Simulation summary

crystal; space group; functional; result
MnO2; #60; r2SCAN+U; "unit cell volume 109.4 Å³; number of formula units Z 4"
MgHgO2; #156; MACE-MPA-0 (machine-learned potential); "unit cell volume 60.19 Å³; number of formula units Z 1"
Sr2MgReS6; Fm-3m; MACE-MPA-0 (machine-learned potential); "unit cell volume 896.4 Å³; number of formula units Z 4"
Mg6Tl2N; #225; rev-vdW-DF2; "unit cell volume (36 atoms) 698.0 Å³; volume per atom 19.39 Å³"
La2Rh2Cd; #127; r²SCAN; unit cell volume (10 atoms) 233.6 Å³
LiDySe2; #166; PBEsol; "unit cell volume (hexagonal axes) 266.4 Å³; number of formula units Z 3"
Rb3Mg3CH3Cl8; #25; r2SCAN+rVV10; unit cell volume (Z = 1) 371.5 Å³
LiBa4B3N6; #229; PBEsol; "unit cell volume 469.3 Å³; number of atoms in the cell 28; volume per atom 16.76 Å³"
YNi2In; #166; HSE06; unit cell volume (hexagonal axes, Z = 3) 214.1 Å³
Co3PdSi4; R3; GFN1-xTB (tight binding); unit cell volume (hexagonal axes, 24 atoms) 294.8 Å³
La2Sc3O7; #12; r²SCAN; "unit cell volume 309.8 Å³; number of formula units Z 2; volume per atom 12.91 Å³"
Ga4AsSb3; Cm; r²SCAN; "unit cell volume 436.2 Å³; number of atoms in the cell 16"